Computed values

## BeTe2Zn in I-42d, holes in the valence band
HSE06 + spin-orbit coupling results
largest ratio of power factor to scattering time at 300 K: 5.6 ×10¹⁰ W/(m K² s)
largest ratio of power factor to scattering time at 600 K: 16 ×10¹⁰ W/(m K² s)
largest ratio of power factor to scattering time at 900 K: 31 ×10¹⁰ W/(m K² s)

## wurtzite-derived Mg2SbN3 in Cmc21, reaction: release_N2
the RPA on a reaction (on r²SCAN's orbitals, with some energies from r²SCAN) results
remark: with the correction of another form of a product
RPA decomposition energy per N2 released: -0.12 eV per molecule

## BiBrCu3O8Se2 in Pmmn
r²SCAN+rVV10 results
electron affinity EEA of the free-standing monolayer: 4.42 eV
net magnetic moment of the monolayer: 3 μB per formula unit
overall nucleus-to-nucleus thickness of the 2D sheet: 6.01 angstrom
interlayer d-spacing of the bulk: 7.22 angstrom
nearest atom-pair distance across the interlayer gap: 2.77 angstrom

## Mg5Sb3 in Cm
r²SCAN+rVV10 results
interstitial electron count per f.u.: 0.46

## (W0.25Fe0.75)2B in I4/mcm, random mixed crystal
DFT-r2SCAN results
mean absolute spin magnetic moment within Fe atomic spheres: 2.40 μ_B
mean absolute spin magnetic moment within W atomic spheres: 0.05 μ_B
mean absolute spin magnetic moment within B atomic spheres: 0.09 μ_B

## Br6HoK3 in P2_1/c
r²SCAN+rVV10 results
valence-band hole effective mass at an angle of 2° to the reciprocal axis c*: 7.6 m_e
hole mass along the b-axis: 24 m_e
hole effective mass at 2° from the a axis: 29 m_e

## La4SiO8 in Pnma, As on Si's site, in the growth that favours it most
r²SCAN with HSE06 band edges results
defect formation energy at the valence band maximum (q = +1): -2.44 eV
defect formation energy at the valence band maximum (q = 0): 1.25 eV
defect formation energy at the valence band maximum (q = -1): 3.78 eV
defect formation energy at the valence band maximum (q = -2): 8.50 eV
defect formation energy at the valence band maximum (q = -3): 12.34 eV

## PTe2O7 in Pca21
DFT-r2SCAN results
mean atomic volume: 14 Å3/atom